When Sr2Ni2Cu15 (R-3m) is calculated with DFT (r2SCAN), the unit cell volume (hexagonal axes, Z = 3) is 791.7 Å³.
When ScPt2Ge (Cmcm) is calculated with MS1, the unit cell volume is 261.8 Å³ and the number of formula units Z is 4.
When normal spinel Mg2SnO4 (Fd-3m) is calculated with rigid-ion Morse (force field), the unit cell volume (Z = 8) is 649.5 Å³.
We ran GFN1-xTB (tight binding) on 57R-SiC and found that its unit cell volume (hexagonal axes) is 1287 Å³ and its number of formula units Z is 57.
We ran MACE-MPA-0 (machine-learned potential) on LiTiTe2 (P-3m1) and found that its unit cell volume is 94.57 Å³ and its number of formula units Z is 1.
We ran DFT (PBE) on V2FeNiSb8 (P2/m) and found that its unit cell volume is 266.4 Å³ and its number of formula units Z is 1.
When MoBr6 (R-3) is calculated with rVV10, the unit cell volume (hexagonal axes, 21 atoms) is 605.6 Å³ and the volume per atom is 28.84 Å³.
When Nb3Si5C8 (P3m1) is calculated with DFT (PBEsol), the unit cell volume (16 atoms) is 187.7 Å³.
We ran MACE-MPA-0 (machine-learned potential) on Rb2NaTcO4 (I-4) and found that its unit cell volume (Z = 2) is 311.7 Å³.
We ran DFT (r2SCAN) on TiCuH (P4/mmm) and found that its unit cell volume is 29.82 Å³ and its number of formula units Z is 1.
We ran DFT (r2SCAN) on K4CdAs2 (R-3m) and found that its unit cell volume (hexagonal axes, Z = 3) is 807.3 Å³ and its volume per atom is 38.44 Å³.
When ordered ZnSe0.5Te0.5 (R3m) is calculated with DFT (PBEsol), the unit cell volume (hexagonal axes, 12 atoms) is 300.6 Å³.